First-principles data

NiPtZr2 (P4/mmm)
functional: EAM (force field)
remark: doubtful: it relaxed to a cell whose proportions differ from the given one's by over 8%
unit cell volume (Z = 1): 70.92 Å³
volume per atom: 17.73 Å³

PuPaS3 (Pnma)
functional: r2SCAN meta-GGA
unit cell volume (20 atoms): 449.8 Å³

hexagonal lanthanum oxide (P-3m1)
functional: MACE-MPA-0 (machine-learned potential)
unit cell volume: 82.57 Å³
number of formula units Z: 1

PtMgSi (Pnma)
functional: r2SCAN meta-GGA
unit cell volume (Z = 4): 192.0 Å³

Zn2MgO3 (Cm)
functional: SevenNet-0 (machine-learned potential)
unit cell volume (24 atoms): 296.5 Å³

NbTaAu2Ag4S8 (P-4m2)
functional: DFT (PBEsol)
unit cell volume (16 atoms): 413.8 Å³

CaNi2Al (Pmmn)
functional: r2SCAN meta-GGA
unit cell volume: 143.1 Å³
number of formula units Z: 2

titanium dioxide (Pnma)
functional: PET-OMat-S (machine-learned potential)
unit cell volume (Z = 4): 205.3 Å³

Ti4W2NbMoSi8 (Amm2)
functional: vdW-DF-C09
unit cell volume: 471.9 Å³
number of atoms in the cell: 32

Sc4Ba3O9 (R-3m)
functional: rigid-ion Morse (force field)
unit cell volume (hexagonal axes, Z = 3): 700.0 Å³

GaPtCrV (F-43m)
functional: r2SCAN meta-GGA
unit cell volume (Z = 4): 224.8 Å³
volume per atom: 14.05 Å³

Ta2ZrN3 (P-62m)
functional: DFT (PBE)
unit cell volume: 71.49 Å³
number of atoms in the cell: 6

BaMg2BiSb (Pnma)
functional: r2SCAN meta-GGA
unit cell volume (Z = 4): 653.2 Å³

YAgSe2 (P3m1)
functional: r2SCAN meta-GGA
unit cell volume: 105.6 Å³
number of atoms in the cell: 4

MgSnO2 (P4mm)
functional: MACE-MPA-0+D3(BJ) (machine-learned potential)
unit cell volume (4 atoms): 68.53 Å³
volume per atom: 17.13 Å³

Cs2TiI6 (Fm-3m)
functional: r2SCAN meta-GGA
unit cell volume: 1577 Å³
number of formula units Z: 4

K5InO2S (P4/mmm)
functional: HSE06 hybrid DFT
unit cell volume (Z = 1): 264.6 Å³
volume per atom: 29.39 Å³

Mg4NiO5 (I4/mmm)
functional: r²SCAN+U
unit cell volume (60 atoms): 556.8 Å³
volume per atom: 9.280 Å³

TiWTaAl (F-43m)
functional: DFT (PBE)
unit cell volume (Z = 4): 262.7 Å³

nitrogen (Pa-3)
functional: vdW-DF2
unit cell volume: 145.1 Å³
number of atoms in the cell: 8

Mo5Nb (Cmmm)
functional: optB88-vdW
unit cell volume: 195.4 Å³
number of formula units Z: 2

ZrHfSi2 (Amm2)
functional: r2SCAN meta-GGA
unit cell volume: 137.9 Å³
number of formula units Z: 2

SnIrHf (P-62m)
functional: r2SCAN meta-GGA
unit cell volume (9 atoms): 170.7 Å³

Cd3Rb4Br10 (I4/mmm)
functional: r²SCAN+rVV10
unit cell volume (Z = 2): 1145 Å³

Eu2Zn2GeSn (P-6m2)
functional: LDA+U
unit cell volume: 138.3 Å³
number of atoms in the cell: 6

Nb7Ga8PO32 (Cm)
functional: r²SCANh
unit cell volume: 1158 Å³
number of formula units Z: 2
volume per atom: 12.06 Å³

Ca2Sr2BaO5 (C2/m)
functional: MACE-MPA-0+D3(BJ) (machine-learned potential)
unit cell volume: 331.5 Å³
number of formula units Z: 2
volume per atom: 16.58 Å³

Co2MoB4 (Immm)
functional: DFT (PBE)
unit cell volume: 115.3 Å³
number of formula units Z: 2

RuIr3GaGe3 (R3)
functional: r²SCAN+rVV10
unit cell volume (hexagonal axes): 349.9 Å³
number of atoms in the cell: 24
volume per atom: 14.58 Å³

Sn2STe (Pm)
functional: MACE-MPA-0 (machine-learned potential)
unit cell volume (4 atoms): 123.8 Å³

alpha-RbN3 (I4/mcm)
functional: r²SCAN+rVV10
unit cell volume (Z = 4): 287.5 Å³

Cu3SeS2 (Imm2)
functional: r2SCAN meta-GGA
unit cell volume: 217.4 Å³
number of formula units Z: 2